Computed values

rhombohedral strontium carbide (SrC2) (space group R-3m) | r2SCAN | conventional cell volume (hexagonal axes): 437.7 Å³ | number of atoms in the cell: 27
rhombohedral Ru3Cu3Al2 (space group R-3m) | r2SCAN | volume of the unit cell (hexagonal axes, Z = 3): 307.5 Å³ | volume per atom: 12.81 Å³
orthorhombic Sc2AlN3 (space group Cmc2_1) | revPBE | unit cell volume (Z = 4): 303.9 Å³ | volume per atom: 12.66 Å³
orthorhombic RuCuAl6 (space group Cmmm) | PET-OMAD-S (machine-learned potential) | unit-cell volume (Z = 2): 236.2 Å³
hexagonal NbPtCu (space group P-6m2) | PBEsol | volume of the conventional unit cell: 43.72 Å³ | number of atoms in the cell: 3 | volume per atom: 14.57 Å³
tetragonal CrPt6Mn (space group P4/mmm) | PBEsol | conventional cell volume: 115.5 Å³ | number of atoms in the cell: 8
tetragonal Y10CdAg (space group I4/mmm) | r2SCAN | cell volume V (24 atoms): 735.1 Å³
triclinic CuV2O5 (space group P-1) | r2SCANh | unit cell volume: 181.6 Å³ | number of formula units Z: 2 | volume per atom: 11.35 Å³